First-principles data

Al2NP (space group P3m1)
functional: DFT (PBEsol)
lowest optical phonon frequency at Γ (imaginary shown as negative): 74.89 cm-1

YTa2Fe2 (space group I4/mmm)
functional: r2SCAN meta-GGA
ρλ along the worst axis: 22.1 ×10⁻¹⁶ Ω m²

rhombohedral Al₄C₃
functional: r2SCAN meta-GGA
hole eff. mass (ab plane): 1.4 m0
hole mass parallel to the c-axis: 6.3 m0

AsBaCs (space group P6̄2m, No. 189)
functional: DFT (PBEsol)
lowest optical phonon frequency at Γ (imaginary shown as negative): -50.01 cm-1

CaNi2Ga (space group P63/mmc), (10-10) surface, 3.5 Å film
functional: HSE06 hybrid DFT
work function Φ: 3.10 eV

AuLa₂PdPt (space group P2₁/m, No. 11)
functional: r2SCAN meta-GGA
absorption cross section per unit volume of a small sphere in water from 400 to 700 nm: 17 μm²/μm³
absorption cross section per unit volume of a small sphere in water from 700 to 1350 nm: 7.0 μm²/μm³

CHfMgNb (space group P2/m, No. 10)
functional: OFR2
heat of formation: -0.45 eV per atom

FeTeY₃ (space group P2₁/m, No. 11)
functional: r2SCAN+rVV10
ρ: 5.69 g/cm3

MnSiSn₅V₂ (space group C2, No. 5), biaxially strained by +3.6% in the (001) plane
functional: BEEF-vdW
magnetic moment per atom: 0.48 μB per atom

CuNiTi (space group I4mm, No. 107)
functional: r2SCAN meta-GGA
Drude plasma energy ħΩ_p: 3.92 eV
rms electron group velocity at EF: 4.18 ×10⁵ m/s
bulk resistivity × electron mean free path: 14.0 ×10⁻¹⁶ Ω m²
minimum plasma frequency: 3.26 eV
largest principal plasma frequency: 4.21 eV
ρλ product along the best axis: 12.3 ×10⁻¹⁶ Ω m²

Na5Er4Si4O16F (space group I-4), at 300 K
functional: r2SCAN meta-GGA
50% thermal conductivity accumulation frequency: 54 cm-1
90% thermal conductivity accumulation frequency: 196 cm-1

H₂Mg₃Mo₂O₁₀ (space group P2₁/c, No. 14)
functional: r2SCAN meta-GGA
average QTAIM charge of Mg: 1.77 e
average QTAIM charge of Mo: 2.76 e
average QTAIM charge of O: -1.20 e
average QTAIM charge of H: 0.60 e